- wurtzite InSb (space group P63mc): r²SCAN + SOC (remark: The undoped crystal's own electrons and holes change the coefficient by 10 μV/K or more up to 10¹⁹ per cm³ at 300 K, up to 10¹⁹ at 600 K and up to 10¹⁹ at 900 K, and the second set's often at heavier doping and lower temperature too. Those values, of which some even have their sign reversed, hang on the gap, and on giving electrons and holes the same relaxation time. r2SCAN can close a real gap. HSE06 gives these bands a gap of 0.12 eV) undoped Seebeck coefficient (300 K) -78 μV/K, undoped Seebeck coefficient (600 K) -82 μV/K, undoped Seebeck coefficient (900 K) -101 μV/K
- Ag2SnTe2Se (space group Cmc21): HSE06 + SOC undoped Seebeck coefficient (c, 300 K) -450 μV/K, undoped Seebeck coefficient (c, 600 K) -242 μV/K, undoped Seebeck coefficient (c, 900 K) -159 μV/K